Simulation summary

monoclinic GaInZnSe<sub>2</sub>Te<sub>2</sub> (C2, #5) by PBEsol -> unit cell volume (Z = 2) 397.7 Å³
trigonal SnCdBaH<sub>2</sub> (P3m1, #156) by PBEsol -> unit cell volume 98.85 Å³, number of formula units Z 1
SrTiF6 (Fm-3m) by PET-MAD-S 1.6 (machine-learned potential) -> unit cell volume (32 atoms) 629.0 Å³
NbMoSe3Te (P3m1) by vdW-DF-cx -> unit cell volume (Z = 1) 133.6 Å³
triclinic GaIn<sub>2</sub>As<sub>2</sub>Sb (P1, #1) by PET-OMAD-S (machine-learned potential) -> unit cell volume (6 atoms) 169.3 Å³
orthorhombic MnCs<sub>2</sub>S<sub>2</sub> (Ibam, #72) by r2SCAN+rVV10 -> unit cell volume 637.6 Å³, number of formula units Z 4, volume per atom 31.88 Å³
cubic Sc<sub>4</sub>As<sub>3</sub>N (Pm-3m, #221) by r²SCAN -> unit cell volume 148.2 Å³, number of formula units Z 1
hexagonal CuSrSb (P6<sub>3</sub>/mmc, #194) by PET-OMat-S (machine-learned potential) -> unit cell volume 158.3 Å³, number of atoms in the cell 6
KTeO3 (Fm-3m) by r2SCAN+rVV10 -> unit cell volume (40 atoms) 538.0 Å³
orthorhombic CBr<sub>3</sub>F (Pnma, #62) by PBEsol+D3(BJ) -> unit cell volume 465.4 Å³, number of atoms in the cell 20
orthorhombic AlSbSe<sub>2</sub>S (Pnma, #62) by r2SCAN+rVV10 -> unit cell volume (20 atoms) 464.6 Å³
trigonal YLi<sub>2</sub>NaAs<sub>2</sub> (P-3m1, #164) by r2SCAN0 -> unit cell volume (Z = 1) 112.2 Å³
Hf5Ti3W6 (Pm) by PET-OMat-S (machine-learned potential) -> unit cell volume 251.5 Å³, number of atoms in the cell 14, volume per atom 17.96 Å³
Ag2CuSbS3 (Cc) by r2SCAN+rVV10 -> unit cell volume (28 atoms) 584.4 Å³
hexagonal CuPtSr (P-6m2, #187) by PET-OMAD-S (machine-learned potential) -> unit cell volume 65.21 Å³, number of atoms in the cell 3, volume per atom 21.74 Å³
tetragonal Mg<sub>32</sub>Cs<sub>8</sub>Sb<sub>3</sub>As<sub>21</sub> (P4mm, #99) by r²SCAN -> unit cell volume 1776 Å³, number of atoms in the cell 64
monoclinic InAgMg<sub>2</sub>Se<sub>4</sub> (Cm, #8) by PET-OMAD-S (machine-learned potential) -> unit cell volume (16 atoms) 426.4 Å³
tetragonal Zn<sub>4</sub>Pd<sub>2</sub>Ta<sub>5</sub>Zr (I4/mmm, #139) by r²SCAN -> unit cell volume (24 atoms) 396.0 Å³, volume per atom 16.50 Å³
Li2Cu2ZrSe4 (C2/m) by r2SCAN+rVV10 -> unit cell volume (18 atoms) 343.1 Å³
orthorhombic FeAg<sub>2</sub>GeSe<sub>4</sub> (Pmn2<sub>1</sub>, #31) by r²SCAN (remark: not the ground state) -> unit cell volume (16 atoms) 396.2 Å³, volume per atom 24.76 Å³
orthorhombic Ga<sub>9</sub>Ag<sub>2</sub>Y<sub>3</sub> (Immm, #71) by r²SCAN -> unit cell volume 528.6 Å³, number of atoms in the cell 28
trigonal Pd<sub>2</sub>Ni<sub>7</sub> (P-31m, #162) by PBEsol -> unit cell volume 103.1 Å³, number of atoms in the cell 9, volume per atom 11.45 Å³
monoclinic AuBiS<sub>2</sub> (Cm, #8) by r2SCAN+rVV10 -> unit cell volume (Z = 4) 389.0 Å³, volume per atom 24.31 Å³
parascandolaite (MgKF<sub>3</sub>) by r²SCAN -> unit cell volume (5 atoms) 63.09 Å³, volume per atom 12.62 Å³